DFT results

monoclinic ordered SnSe0.2S0.8 in C2/m by r2SCAN + SOC (remark: The undoped crystal's own electrons and holes change the coefficient by 10 μV/K or more up to 10¹⁹ per cm³ at 300 K, up to 10²⁰ at 600 K and up to 10²⁰ at 900 K, and the second set's often at heavier doping and lower temperature too. Those values, of which some even have their sign reversed, hang on the gap, and on giving electrons and holes the same relaxation time. r2SCAN usually makes a gap too narrow. HSE06 gives these bands a gap of 0.13 eV) -> undoped conductivity over relaxation time (best conducting, 300 K) 0.68 ×10¹⁸ per Ω m s, undoped conductivity over relaxation time (best conducting, 600 K) 5.9 ×10¹⁸ per Ω m s, undoped conductivity over relaxation time (best conducting, 900 K) 14 ×10¹⁸ per Ω m s, undoped conductivity over relaxation time (second, 300 K) 0.66 ×10¹⁸ per Ω m s, undoped conductivity over relaxation time (second, 600 K) 5.8 ×10¹⁸ per Ω m s, undoped conductivity over relaxation time (second, 900 K) 14 ×10¹⁸ per Ω m s
tetragonal ordered HgTe0.25Se0.5S0.25 in I-42m by r2SCAN + SOC (remark: The undoped crystal's own electrons and holes change the coefficient by 10 μV/K or more up to 10¹⁹ per cm³ at 300 K, up to 10²⁰ at 600 K and up to 10²⁰ at 900 K, and the second set's often at heavier doping and lower temperature too. Those values, of which some even have their sign reversed, hang on the gap, and on giving electrons and holes the same relaxation time. r2SCAN usually makes a gap too narrow. HSE06 gives these bands a gap of 0.03 eV) -> undoped conductivity over relaxation time (a, 300 K) 0.71 ×10¹⁸ per Ω m s, undoped conductivity over relaxation time (a, 600 K) 2.0 ×10¹⁸ per Ω m s, undoped conductivity over relaxation time (a, 900 K) 3.7 ×10¹⁸ per Ω m s, undoped conductivity over relaxation time (c, 300 K) 0.88 ×10¹⁸ per Ω m s, undoped conductivity over relaxation time (c, 600 K) 2.3 ×10¹⁸ per Ω m s, undoped conductivity over relaxation time (c, 900 K) 4.0 ×10¹⁸ per Ω m s
2-MnP4 in P-1 by r2SCAN + SOC (remark: The undoped crystal's own electrons and holes change the coefficient by 10 μV/K or more up to 10¹⁸ per cm³ at 600 K and up to 10²⁰ at 900 K, and the second set's often at heavier doping and lower temperature too. Those values, of which some even have their sign reversed, hang on the gap, and on giving electrons and holes the same relaxation time. r2SCAN usually makes a gap too narrow. HSE06 gives these bands a gap of 1.52 eV) -> undoped conductivity over relaxation time (third, 300 K) 6e-06 ×10¹⁸ per Ω m s, undoped conductivity over relaxation time (third, 600 K) 0.011 ×10¹⁸ per Ω m s, undoped conductivity over relaxation time (third, 900 K) 0.21 ×10¹⁸ per Ω m s
SrCaMgAsP in Cmc21 by r2SCAN + SOC -> undoped conductivity over relaxation time (900 K) 0.00068 ×10¹⁸ per Ω m s
monoclinic AgCuO2 in C2/m by HSE06 + SOC -> undoped conductivity over relaxation time (600 K) 0.0088 ×10¹⁸ per Ω m s, undoped conductivity over relaxation time (900 K) 0.22 ×10¹⁸ per Ω m s
rhombohedral ScInSe2 in R-3m by r2SCAN + SOC (remark: The undoped crystal's own electrons and holes change the coefficient by 10 μV/K or more up to 10¹⁹ per cm³ at 600 K and up to 10¹⁹ at 900 K, and the second set's often at heavier doping and lower temperature too. Those values hang on the gap, and on giving electrons and holes the same relaxation time. r2SCAN usually makes a gap too narrow. HSE06 gives these bands a gap of 0.44 eV) -> undoped conductivity over relaxation time (a, 300 K) 0.020 ×10¹⁸ per Ω m s, undoped conductivity over relaxation time (a, 600 K) 0.53 ×10¹⁸ per Ω m s, undoped conductivity over relaxation time (a, 900 K) 1.9 ×10¹⁸ per Ω m s, undoped conductivity over relaxation time (c, 300 K) 0.048 ×10¹⁸ per Ω m s, undoped conductivity over relaxation time (c, 600 K) 1.3 ×10¹⁸ per Ω m s, undoped conductivity over relaxation time (c, 900 K) 4.6 ×10¹⁸ per Ω m s
AgCuZrTe3 in C2/m by HSE06 + SOC -> undoped conductivity over relaxation time (best conducting, 300 K) 0.00014 ×10¹⁸ per Ω m s, undoped conductivity over relaxation time (best conducting, 600 K) 0.071 ×10¹⁸ per Ω m s, undoped conductivity over relaxation time (best conducting, 900 K) 0.68 ×10¹⁸ per Ω m s, undoped conductivity over relaxation time (second, 300 K) 3.2e-05 ×10¹⁸ per Ω m s, undoped conductivity over relaxation time (second, 600 K) 0.016 ×10¹⁸ per Ω m s, undoped conductivity over relaxation time (second, 900 K) 0.16 ×10¹⁸ per Ω m s
spinel tritin tetranitride by r2SCAN + SOC (remark: The undoped crystal's own electrons and holes change the coefficient by 10 μV/K or more up to 10¹⁹ per cm³ at 900 K, and the second set's often at heavier doping and lower temperature too. Those values, of which some even have their sign reversed, hang on the gap, and on giving electrons and holes the same relaxation time. r2SCAN usually makes a gap too narrow. HSE06 gives these bands a gap of 1.64 eV) -> undoped conductivity over relaxation time (600 K) 0.0032 ×10¹⁸ per Ω m s, undoped conductivity over relaxation time (900 K) 0.098 ×10¹⁸ per Ω m s
monoclinic Ca4Ni3C5 in C2/m by HSE06 + SOC -> undoped conductivity over relaxation time (third, 300 K) 18 ×10¹⁸ per Ω m s, undoped conductivity over relaxation time (third, 600 K) 18 ×10¹⁸ per Ω m s, undoped conductivity over relaxation time (third, 900 K) 19 ×10¹⁸ per Ω m s
tetragonal tantalum(III) nitride in I4_1md by r2SCAN + SOC (remark: The undoped crystal's own electrons and holes change the coefficient by 10 μV/K or more up to 10¹⁸ per cm³ at 600 K and up to 10¹⁹ at 900 K, and the second set's often at heavier doping and lower temperature too. Those values hang on the gap, and on giving electrons and holes the same relaxation time. r2SCAN usually makes a gap too narrow. HSE06 gives these bands a gap of 0.75 eV) -> undoped conductivity over relaxation time (300 K) 9.9e-05 ×10¹⁸ per Ω m s, undoped conductivity over relaxation time (600 K) 0.046 ×10¹⁸ per Ω m s, undoped conductivity over relaxation time (900 K) 0.47 ×10¹⁸ per Ω m s
monoclinic Hf2ZrNiPd3As4 in Pm by r2SCAN + SOC (remark: The undoped crystal's own electrons and holes change the coefficient by 10 μV/K or more up to 10²⁰ per cm³ at 300 K, up to 10²¹ at 600 K and up to 10²¹ at 900 K, and the second set's often at heavier doping and lower temperature too. Those values, of which some even have their sign reversed, hang on the overlap, and on giving electrons and holes the same relaxation time. r2SCAN can close a real gap. HSE06 gives these bands no gap) -> undoped conductivity over relaxation time (third, 300 K) 11 ×10¹⁸ per Ω m s, undoped conductivity over relaxation time (third, 600 K) 12 ×10¹⁸ per Ω m s, undoped conductivity over relaxation time (third, 900 K) 14 ×10¹⁸ per Ω m s
orthorhombic Na3NpO4(OH)2 in Fdd2 by r2SCAN + SOC (remark: The undoped crystal's own electrons and holes change the coefficient by 10 μV/K or more up to 10¹⁸ per cm³ at 900 K, and the second set's often at heavier doping and lower temperature too. Those values hang on the gap, and on giving electrons and holes the same relaxation time. r2SCAN usually makes a gap too narrow. HSE06 gives these bands a gap of 3.14 eV; The holes are so heavy that they may hop rather than move in bands, which the calculation assumes) -> undoped conductivity over relaxation time (a, 900 K) 0.00096 ×10¹⁸ per Ω m s, undoped conductivity over relaxation time (b, 900 K) 0.0014 ×10¹⁸ per Ω m s, undoped conductivity over relaxation time (c, 900 K) 0.00046 ×10¹⁸ per Ω m s
ZrOsSi in Pnma by r2SCAN + SOC (remark: The undoped crystal's own electrons and holes change the coefficient by 10 μV/K or more up to 10²⁰ per cm³ at 300 K, up to 10²¹ at 600 K and up to 10²¹ at 900 K, and the second set's often at heavier doping and lower temperature too. Those values, of which some even have their sign reversed, hang on the overlap, and on giving electrons and holes the same relaxation time. HSE06 gives these bands a gap of 0.02 eV) -> undoped conductivity over relaxation time (c, 300 K) 28 ×10¹⁸ per Ω m s, undoped conductivity over relaxation time (c, 600 K) 32 ×10¹⁸ per Ω m s, undoped conductivity over relaxation time (c, 900 K) 40 ×10¹⁸ per Ω m s
monoclinic ordered AgAlTe0.5Se1.5 in C2 by r2SCAN + SOC -> undoped conductivity over relaxation time (900 K) 0.00023 ×10¹⁸ per Ω m s
3R-MoSe2 in R3m by r2SCAN + SOC (remark: The undoped crystal's own electrons and holes change the coefficient by 10 μV/K or more up to 10¹⁸ per cm³ at 900 K, and the second set's often at heavier doping and lower temperature too. Those values hang on the gap, and on giving electrons and holes the same relaxation time. r2SCAN usually makes a gap too narrow. HSE06 gives these bands a gap of 1.37 eV) -> undoped conductivity over relaxation time (a, 600 K) 0.00055 ×10¹⁸ per Ω m s, undoped conductivity over relaxation time (a, 900 K) 0.027 ×10¹⁸ per Ω m s, undoped conductivity over relaxation time (c, 600 K) 0.00050 ×10¹⁸ per Ω m s, undoped conductivity over relaxation time (c, 900 K) 0.023 ×10¹⁸ per Ω m s
orthorhombic ordered In1.5Ga0.5O3 in Cmc2_1 by r2SCAN + SOC (remark: The undoped crystal's own electrons and holes change the coefficient by 10 μV/K or more up to 10¹⁸ per cm³ at 900 K, and the second set's often at heavier doping and lower temperature too. Those values hang on the gap, and on giving electrons and holes the same relaxation time. r2SCAN usually makes a gap too narrow. HSE06 gives these bands a gap of 2.24 eV) -> undoped conductivity over relaxation time (a, 900 K) 0.0030 ×10¹⁸ per Ω m s, undoped conductivity over relaxation time (b, 900 K) 0.0028 ×10¹⁸ per Ω m s, undoped conductivity over relaxation time (c, 900 K) 0.0037 ×10¹⁸ per Ω m s
Cs2Ni3Se4 in Fmmm by HSE06 + SOC -> undoped conductivity over relaxation time (900 K) 0.00010 ×10¹⁸ per Ω m s
monoclinic ordered Hf0.5Zr0.5Se0.5S2.5 in Pm by HSE06 + SOC -> undoped conductivity over relaxation time (best conducting, 900 K) 0.00047 ×10¹⁸ per Ω m s, undoped conductivity over relaxation time (second, 900 K) 0.00021 ×10¹⁸ per Ω m s, undoped conductivity over relaxation time (third, 900 K) 1.6e-05 ×10¹⁸ per Ω m s
tetragonal CuIn3P2S2 in P-4m2 by r2SCAN + SOC (remark: The undoped crystal's own electrons and holes change the coefficient by 10 μV/K or more up to 10¹⁸ per cm³ at 300 K, up to 10¹⁹ at 600 K and up to 10²⁰ at 900 K, and the second set's often at heavier doping and lower temperature too. Those values, of which some even have their sign reversed, hang on the gap, and on giving electrons and holes the same relaxation time. r2SCAN usually makes a gap too narrow. HSE06 gives these bands a gap of 1.02 eV) -> undoped conductivity over relaxation time (a, 300 K) 0.0089 ×10¹⁸ per Ω m s, undoped conductivity over relaxation time (a, 600 K) 0.35 ×10¹⁸ per Ω m s, undoped conductivity over relaxation time (a, 900 K) 1.4 ×10¹⁸ per Ω m s, undoped conductivity over relaxation time (c, 600 K) 0.41 ×10¹⁸ per Ω m s, undoped conductivity over relaxation time (c, 900 K) 1.5 ×10¹⁸ per Ω m s
orthorhombic Ba2PdO3 in Immm by r2SCAN + SOC (remark: The undoped crystal's own electrons and holes change the coefficient by 10 μV/K or more up to 10¹⁸ per cm³ at 300 K, up to 10²⁰ at 600 K and up to 10²⁰ at 900 K, and the second set's often at heavier doping and lower temperature too. Those values, of which some even have their sign reversed, hang on the gap, and on giving electrons and holes the same relaxation time. r2SCAN usually makes a gap too narrow. HSE06 gives these bands a gap of 1.70 eV) -> undoped conductivity over relaxation time (a, 300 K) 0.0049 ×10¹⁸ per Ω m s, undoped conductivity over relaxation time (a, 600 K) 0.21 ×10¹⁸ per Ω m s, undoped conductivity over relaxation time (a, 900 K) 0.82 ×10¹⁸ per Ω m s, undoped conductivity over relaxation time (b, 300 K) 0.047 ×10¹⁸ per Ω m s, undoped conductivity over relaxation time (b, 600 K) 2.1 ×10¹⁸ per Ω m s, undoped conductivity over relaxation time (b, 900 K) 9.5 ×10¹⁸ per Ω m s
Hf2TiPd4As4 in Pm by HSE06 + SOC -> undoped conductivity over relaxation time (300 K) 14 ×10¹⁸ per Ω m s, undoped conductivity over relaxation time (600 K) 16 ×10¹⁸ per Ω m s, undoped conductivity over relaxation time (900 K) 19 ×10¹⁸ per Ω m s
tetragonal indium sesquitelluride in I4_1md by r2SCAN + SOC -> undoped conductivity over relaxation time (a, 900 K) 0.0024 ×10¹⁸ per Ω m s, undoped conductivity over relaxation time (c, 900 K) 0.0015 ×10¹⁸ per Ω m s
orthorhombic PdGeS in Pca2_1 by r2SCAN + SOC (remark: The undoped crystal's own electrons and holes change the coefficient by 10 μV/K or more up to 10¹⁸ per cm³ at 300 K, up to 10¹⁹ at 600 K and up to 10²⁰ at 900 K, and the second set's often at heavier doping and lower temperature too. Those values, of which some even have their sign reversed, hang on the gap, and on giving electrons and holes the same relaxation time. r2SCAN usually makes a gap too narrow. HSE06 gives these bands a gap of 0.46 eV) -> undoped conductivity over relaxation time (300 K) 0.018 ×10¹⁸ per Ω m s, undoped conductivity over relaxation time (600 K) 0.66 ×10¹⁸ per Ω m s, undoped conductivity over relaxation time (900 K) 2.8 ×10¹⁸ per Ω m s
orthorhombic CuInHfS4 in Imma by r2SCAN + SOC (remark: The undoped crystal's own electrons and holes change the coefficient by 10 μV/K or more up to 10¹⁸ per cm³ at 600 K and up to 10¹⁹ at 900 K, and the second set's often at heavier doping and lower temperature too. Those values, of which some even have their sign reversed, hang on the gap, and on giving electrons and holes the same relaxation time. r2SCAN usually makes a gap too narrow. HSE06 gives these bands a gap of 1.29 eV) -> undoped conductivity over relaxation time (c, 300 K) 2.8e-05 ×10¹⁸ per Ω m s, undoped conductivity over relaxation time (c, 600 K) 0.018 ×10¹⁸ per Ω m s, undoped conductivity over relaxation time (c, 900 K) 0.20 ×10¹⁸ per Ω m s
BaSrZnP2 in Cmc21 by r2SCAN + SOC (remark: The undoped crystal's own electrons and holes change the coefficient by 10 μV/K or more up to 10¹⁸ per cm³ at 900 K, and the second set's often at heavier doping and lower temperature too. Those values hang on the gap, and on giving electrons and holes the same relaxation time. r2SCAN usually makes a gap too narrow. HSE06 gives these bands a gap of 1.28 eV) -> undoped conductivity over relaxation time (600 K) 0.00049 ×10¹⁸ per Ω m s, undoped conductivity over relaxation time (900 K) 0.019 ×10¹⁸ per Ω m s
Ba2Ca2Sb2S in I4/mmm by r2SCAN + SOC (remark: The undoped crystal's own electrons and holes change the coefficient by 10 μV/K or more up to 10¹⁸ per cm³ at 900 K, and the second set's often at heavier doping and lower temperature too. Those values hang on the gap, and on giving electrons and holes the same relaxation time. r2SCAN usually makes a gap too narrow. HSE06 gives these bands a gap of 0.88 eV) -> undoped conductivity over relaxation time (600 K) 0.0046 ×10¹⁸ per Ω m s, undoped conductivity over relaxation time (900 K) 0.079 ×10¹⁸ per Ω m s
Cu2CdSiSe2S2 in Fmm2 by r2SCAN + SOC (remark: The undoped crystal's own electrons and holes change the coefficient by 10 μV/K or more up to 10¹⁸ per cm³ at 900 K, and the second set's often at heavier doping and lower temperature too. Those values hang on the gap, and on giving electrons and holes the same relaxation time. r2SCAN usually makes a gap too narrow. HSE06 gives these bands a gap of 1.86 eV) -> undoped conductivity over relaxation time (a, 600 K) 0.00017 ×10¹⁸ per Ω m s, undoped conductivity over relaxation time (a, 900 K) 0.012 ×10¹⁸ per Ω m s, undoped conductivity over relaxation time (b, 600 K) 0.00017 ×10¹⁸ per Ω m s, undoped conductivity over relaxation time (b, 900 K) 0.012 ×10¹⁸ per Ω m s, undoped conductivity over relaxation time (c, 600 K) 0.00016 ×10¹⁸ per Ω m s, undoped conductivity over relaxation time (c, 900 K) 0.011 ×10¹⁸ per Ω m s
ScNbCo2Bi2 in Pmn21 by r2SCAN + SOC (remark: The undoped crystal's own electrons and holes change the coefficient by 10 μV/K or more up to 10¹⁹ per cm³ at 900 K, and the second set's often at heavier doping and lower temperature too. Those values hang on the gap, and on giving electrons and holes the same relaxation time. HSE06 gives these bands a gap of 1.01 eV) -> undoped conductivity over relaxation time (a, 600 K) 0.0042 ×10¹⁸ per Ω m s, undoped conductivity over relaxation time (a, 900 K) 0.11 ×10¹⁸ per Ω m s, undoped conductivity over relaxation time (b, 600 K) 0.00094 ×10¹⁸ per Ω m s, undoped conductivity over relaxation time (b, 900 K) 0.030 ×10¹⁸ per Ω m s, undoped conductivity over relaxation time (c, 600 K) 0.0026 ×10¹⁸ per Ω m s, undoped conductivity over relaxation time (c, 900 K) 0.074 ×10¹⁸ per Ω m s
monoclinic BiSc3S6 in P2_1/m by r2SCAN + SOC -> undoped conductivity over relaxation time (best conducting, 900 K) 0.00067 ×10¹⁸ per Ω m s, undoped conductivity over relaxation time (second, 900 K) 0.00038 ×10¹⁸ per Ω m s, undoped conductivity over relaxation time (third, 900 K) 0.00016 ×10¹⁸ per Ω m s
rhombohedral Zr2Ru3Sb2 in R3m by HSE06 + SOC -> undoped conductivity over relaxation time (900 K) 0.025 ×10¹⁸ per Ω m s
orthorhombic silver aluminium oxide in Pna2_1 by r2SCAN + SOC (remark: The undoped crystal's own electrons and holes change the coefficient by 10 μV/K or more up to 10¹⁸ per cm³ at 900 K, and the second set's often at heavier doping and lower temperature too. Those values hang on the gap, and on giving electrons and holes the same relaxation time. r2SCAN usually makes a gap too narrow. HSE06 gives these bands a gap of 2.35 eV) -> undoped conductivity over relaxation time (a, 900 K) 0.0065 ×10¹⁸ per Ω m s, undoped conductivity over relaxation time (b, 900 K) 0.0089 ×10¹⁸ per Ω m s, undoped conductivity over relaxation time (c, 900 K) 0.0081 ×10¹⁸ per Ω m s
Ag2Cr2O7 in P-1 by r2SCAN + SOC (remark: The undoped crystal's own electrons and holes change the coefficient by 10 μV/K or more up to 10¹⁸ per cm³ at 900 K, and the second set's often at heavier doping and lower temperature too. Those values hang on the gap, and on giving electrons and holes the same relaxation time. r2SCAN usually makes a gap too narrow. HSE06 gives these bands a gap of 2.42 eV) -> undoped conductivity over relaxation time (900 K) 0.0016 ×10¹⁸ per Ω m s